DFT results

Formula  Space group  System  Theory  Remark  Result
Ni2FeGeO6  P1  -  r²SCAN+U  -  mean atoms-in-molecules (AIM) basin volume for Ni 8.1 Å³; mean atoms-in-molecules (AIM) basin volume for Fe 7.7 Å³; mean atoms-in-molecules (AIM) basin volume for Ge 6.2 Å³; mean atoms-in-molecules (AIM) basin volume for O 11.0 Å³
Mo5Re  C2/m  -  r2SCAN  -  average of the 8 shortest interatomic distances from the Re site 2.723 Å
FeIr3Al4  P4/mmm  -  r2SCAN  -  mean atomic volume 12.9 Å³ per atom
ordered Ba0.5Sr0.5AmO3  P21/m  -  r2SCAN  -  mean atoms-in-molecules (AIM) basin volume for Ba 23.2 Å³; mean atoms-in-molecules (AIM) basin volume for Sr 17.8 Å³; mean atoms-in-molecules (AIM) basin volume for Am 15.7 Å³; mean atoms-in-molecules (AIM) basin volume for O 14.9 Å³
krypton  Fm-3m  at 6 GPa  r2SCAN  -  median optical excitation energy 13.37 eV
CrPd14In  P4/mmm  -  r2SCAN  -  mean atomic volume 15.1 Å³ per atom
Cu2MgF6  Pnnm  -  r2SCAN  -  modulus of rigidity (G) 30.5 GPa; Young modulus 77.9 GPa; ν 0.28; calculated density 4.13 g/cc; incompressibility K 51.5 GPa; universal elastic anisotropy (A_U) 0.94
LaNiO3  R-3c  (10-11) facet, terminated by a half-occupied layer of LaO, with O beneath  r2SCAN  -  vacuum work function 4.31 eV
La4Ru2Cu  Cm  -  r2SCAN  -  ħω_p 2.19 eV; root mean square (RMS) electron velocity on the Fermi surface 2.73 ×10⁵ m/s; ρ_0λ product 29.9 ×10⁻¹⁶ Ω m²; lowest Drude plasma frequency 2.14 eV; ω_p,max 2.21 eV; ρλ product along the best axis 28.4 ×10⁻¹⁶ Ω m²
Ruddlesden-Popper Ba2ZrO4  I4/mmm  +2% uniaxial strain along [100], other dimensions held  DD-RSH-CAM  -  calculated energy band gap 5.76 eV
AgInHfS4  Imma  negative charge carriers (e⁻)  r²SCAN + spin-orbit coupling  The undoped crystal's own electrons and holes change the coefficient by 10 μV/K or more up to 10¹⁸ per cm³ at 900 K, and the second set's often at heavier doping and lower temperature too. Those values hang on the gap, and on giving electrons and holes the same relaxation time. r2SCAN usually makes a gap too narrow. HSE06 gives these bands a gap of 1.55 eV  Seebeck coefficient α for a doping density of 1e+18/cm³ at 300 K -370 μV K⁻¹; Seebeck coefficient α for a doping density of 1e+19/cm³ at 300 K -184 μV K⁻¹; Seebeck coefficient α for a doping density of 1e+20/cm³ at 300 K -60 μV K⁻¹; Seebeck coefficient α for a doping density of 1e+21/cm³ at 300 K -43 μV K⁻¹
Co7Al  Fm-3m  -  r2SCAN  -  N(E) within ~0.2 eV of E_F 0.671 states/eV per atom; spin polarization near the Fermi level -61.85 %; maximum atom-resolved spin moment 1.874 μB
Sr3AtO6  R-3  -  r2SCAN  -  principal EFG component V_zz at the Sr site -3.45 ×10²¹ V/m²; asymmetry parameter η of the Sr EFG tensor 0.52; modulus of the strontium nuclear quadrupole coupling e²Qq/h 25.5 MHz; highest NQR transition frequency for Sr 4.15 MHz
TiWBC  Cmcm  (101) facet  r2SCAN  -  vacuum work function 4.34 eV
CsAg2AsO4  I-42m  -  r2SCAN  -  mean atomic volume 16.8 Å³ per atom
Y3Cu2  Cmmm  -  r2SCAN  -  incompressibility 59 GPa
CdInSbTe  R3m  F substituting for Te  r²SCAN+rVV10 with HSE06 band edges  -  (+1/-1) transition level above the valence band 0.63 eV; (+1/-1) transition level below the conduction band 0.18 eV
YCoPdSi2  I-4m2  -  r2SCAN  -  largest spin magnetic moment in an atom-centered sphere 1.36 μB
Sr2MnRh4Sb3  P-4m2  -  r2SCAN  -  ΔH_f -0.75 eV/atom
Rb2Hg(CO3)2  C2/m  -  r2SCAN  -  calculated energy band gap 1.43 eV
LiZn2CoMn2O8  P43212  -  r²SCAN+U  -  modulus of rigidity (G) 76 GPa; Young modulus 198 GPa
BaZnAs2  I4/mmm  -  r²SCAN+rVV10  -  unscreened intraband plasma energy 3.79 eV; lowest unscreened intraband plasma energy over electric-field directions 0.23 eV; lowest volume plasmon energy E_p 1.86 eV; width of the transparent window on the high-energy side of the plasmon 0.00 eV; opaque-surface solar absorptance α_sol 54 %; daylight transmittance of a 10 nm film 66 %
Cs2ThBr5I  I4mm  -  HSE06  -  calculated energy band gap 4.86 eV
cubic LaRh2(110) grown on cubic Al(110), lattice match 3  -  -  r²SCAN+rVV10  -  work of separation per unit area 3.94 J/m^2; shortest distance across the interface 2.36 Å; V_CPD -0.324 eV